Within r2SCAN, orthorhombic AgTiSnS4 in Imma, #74 is found to have a hull distance of 0.0 meV atom⁻¹, a cohesive energy (E_coh) of 4.09 eV/atom, an electronic density of states at the Fermi level N(EF) of 0.26 per eV per atom, a Sommerfeld constant without mass enhancement of 4.34 mJ/(mol K²), a ρ of 4.48 g/cm3 and a formation energy E_f calculated with spin–orbit coupling (SOC) of -0.851 eV/atom.
Within r2SCAN, cubic U4Tc7Si6 in Im-3m, #229 is found to have a hull distance of 0.0 meV atom⁻¹, a cohesive energy (E_coh) of 6.11 eV/atom, an electronic density of states at the Fermi level N(EF) of 0.49 per eV per atom, a Sommerfeld constant without mass enhancement of 19.4 mJ/(mol K²), a ρ of 10.88 g/cm3 and a formation energy E_f calculated with spin–orbit coupling (SOC) of -0.654 eV/atom.
Within r²SCAN+rVV10, orthorhombic Y3AuSe2 in Immm, #71 is found to have a hull distance of 45 meV atom⁻¹, a cohesive energy (E_coh) of 5.37 eV/atom, an electronic density of states at the Fermi level N(EF) of 0.76 per eV per atom, a Sommerfeld constant without mass enhancement of 10.68 mJ/(mol K²), a ρ of 7.01 g/cm3 and a formation energy E_f calculated with spin–orbit coupling (SOC) of -1.680 eV/atom.
The (110) face of cubic ZrRuFeSn in F-43m, #216 (6.7 Å thick layer) was studied in PBEsol+DMFT, where its electronic specific-heat coefficient γ equals 36.032 mJ/(mol K²).
Within r2SCAN, hexagonal Zr3Pd2PtZn3 in P-62m, #189 is found to have a hull distance of 35 meV atom⁻¹, a cohesive energy (E_coh) of 4.61 eV/atom, an electronic density of states at the Fermi level N(EF) of 0.57 per eV per atom, a Sommerfeld constant without mass enhancement of 12.06 mJ/(mol K²), a ρ of 9.35 g/cm3 and a formation energy E_f calculated with spin–orbit coupling (SOC) of -0.674 eV/atom.
Within r²SCAN+rVV10, NaAg2TcBr8 in P2/m is found to have a hull distance of 11 meV atom⁻¹, a cohesive energy (E_coh) of 2.85 eV/atom, an electronic density of states at the Fermi level N(EF) of 0.26 per eV per atom, a Sommerfeld constant without mass enhancement of 7.2 mJ/(mol K²) and a ρ of 4.94 g/cm3.
Within PBEsol+DMFT, trigonal Co3AgAl4 in P3m1, #156 is found to have an electronic specific-heat coefficient γ of 53.856 mJ/(mol K²).
YPd12Bi3 in P4/mmm was studied in r2SCAN, where its hull distance equals 16 meV atom⁻¹, its cohesive energy (E_coh) equals 4.15 eV/atom, its electronic density of states at the Fermi level N(EF) equals 0.51 per eV per atom, its Sommerfeld constant without mass enhancement equals 19.2 mJ/(mol K²), its ρ equals 12.02 g/cm3 and its formation energy E_f calculated with spin–orbit coupling (SOC) equals -0.347 eV/atom.
Mn2TeSe3 in Pm was studied in r²SCAN+rVV10, where its hull distance equals 42 meV atom⁻¹, its cohesive energy (E_coh) equals 3.53 eV/atom, its electronic density of states at the Fermi level N(EF) equals 0.34 per eV per atom, its Sommerfeld constant without mass enhancement equals 4.80 mJ/(mol K²), its ρ equals 5.92 g/cm3 and its formation energy E_f calculated with spin–orbit coupling (SOC) equals -0.613 eV/atom.
Within r2SCAN, cubic Nb6WIn in Pm-3, #200 is found to have a hull distance of 5 meV atom⁻¹, a cohesive energy (E_coh) of 6.17 eV/atom, an electronic density of states at the Fermi level N(EF) of 0.63 per eV per atom, a Sommerfeld constant without mass enhancement of 12.00 mJ/(mol K²), a ρ of 9.81 g/cm3 and a formation energy E_f calculated with spin–orbit coupling (SOC) of -0.052 eV/atom.
As measured, Ti2GeC (MAX phase, P63/mmc) has a Sommerfeld coefficient of 4.8 mJ/(mol K²) (low-temperature heat capacity). As measured, Ti2GeC (P63/mmc) has a density of 5.68 g/cm³ (theoretical density from lattice parameters). Within r2SCAN, Ti2GeC in R-3m is found to have a hull distance of 74 meV atom⁻¹, a cohesive energy (E_coh) of 6.03 eV/atom, an electronic density of states at the Fermi level N(EF) of 0.54 per eV per atom, a Sommerfeld constant without mass enhancement of 5.12 mJ/(mol K²) and a ρ of 5.58 g/cm3.
monoclinic Ba8Ag2Ge in Cm, #8 was studied in r2SCAN, where its hull distance equals 78 meV atom⁻¹, its cohesive energy (E_coh) equals 2.55 eV/atom, its electronic density of states at the Fermi level N(EF) equals 0.72 per eV per atom, its Sommerfeld constant without mass enhancement equals 18.6 mJ/(mol K²) and its ρ equals 4.26 g/cm3.
orthorhombic PtRh in Pmmn, #59 was studied in PET-OMAD-S (machine-learned potential), where its min. optical phonon freq. at Γ (imag. as negative) equals 103.0 cm^-1, its average linear thermal expansion coefficient at 300 K equals 8.932 10⁻⁶/K, its Gruneisen gamma at 300 K equals 2.682, its Cp at 300 K equals 48.58 J/(mol K) and its entropy at 298.15 K equals 68.54 J/(mol K).
NbRhPt in Cmcm was studied in r2SCAN, where its hull distance equals 35 meV atom⁻¹, its cohesive energy (E_coh) equals 6.49 eV/atom, its electronic density of states at the Fermi level N(EF) equals 0.72 per eV per atom, its Sommerfeld constant without mass enhancement equals 5.07 mJ/(mol K²), its ρ equals 13.95 g/cm3 and its formation energy E_f calculated with spin–orbit coupling (SOC) equals -0.631 eV/atom.
NbSn3 in Imm2 was studied in r2SCAN, where its hull distance equals 129 meV atom⁻¹, its cohesive energy (E_coh) equals 4.01 eV/atom, its electronic density of states at the Fermi level N(EF) equals 0.40 per eV per atom, its Sommerfeld constant without mass enhancement equals 3.76 mJ/(mol K²), its ρ equals 7.96 g/cm3 and its formation energy E_f calculated with spin–orbit coupling (SOC) equals 0.044 eV/atom.
Within r2SCAN, Ni3Al4 with Pd on 7 of 24 Ni sites is found to have a volume change vs. the unreacted elements of -3.40 %, a formation enthalpy of -0.690 eV/atom and a ΔE vs. competing phases of 0.026 eV/atom.